Formula & Symmetry & Method & Remark & Result \\
\hline
Cd$_2$HgMgS$_4$ & I-42m & r²SCAN and r²SCAN+rVV10 & signs depend on the cell's orientation & electronic EO coefficient r$_{63}$^el -2.32 pm/V; electronic EO coefficient r$_{41}$^el -2.31 pm/V \\
SnZnBaF$_6$ & P3 & r2SCAN & signs depend on the cell's orientation & electronic EO coefficient r$_{51}$^el -0.10 pm/V; electronic EO coefficient r$_{41}$^el 0.00 pm/V; electronic EO coefficient r$_{11}$^el 0.06 pm/V; electronic EO coefficient r$_{13}$^el -0.09 pm/V; electronic EO coefficient r$_{22}$^el -0.05 pm/V; electronic EO coefficient r$_{33}$^el 0.43 pm/V \\
ZnMgF$_4$ & Pnc2 & r2SCAN & signs depend on the cell's orientation & electronic EO coefficient r$_{23}$^el -0.06 pm/V; electronic EO coefficient r$_{51}$^el 0.04 pm/V; electronic EO coefficient r$_{42}$^el -0.06 pm/V; electronic EO coefficient r$_{13}$^el 0.04 pm/V; electronic EO coefficient r$_{33}$^el 0.08 pm/V \\
La2Zr2O7 & Cmc21 & r2SCAN & signs depend on the cell's orientation & electronic EO coefficient r$_{13}$^el 0.20 pm/V; electronic EO coefficient r$_{23}$^el 0.05 pm/V; electronic EO coefficient r$_{51}$^el 0.21 pm/V; electronic EO coefficient r$_{33}$^el -0.24 pm/V; electronic EO coefficient r$_{42}$^el 0.05 pm/V \\
CdSiAsP & I2$_1$2$_1$2$_1$ & r2SCAN & signs depend on the cell's orientation & electronic EO coefficient r$_{63}$^el 3.53 pm/V; electronic EO coefficient r$_{41}$^el 3.59 pm/V; electronic EO coefficient r$_{52}$^el 3.61 pm/V \\
Ba2Cu2O5 & Pna21 & r2SCAN & signs depend on the cell's orientation & electronic EO coefficient r$_{33}$^el 5.16 pm/V; electronic EO coefficient r$_{23}$^el 0.15 pm/V; electronic EO coefficient r$_{42}$^el 0.10 pm/V; electronic EO coefficient r$_{51}$^el -0.04 pm/V; electronic EO coefficient r$_{13}$^el -0.03 pm/V \\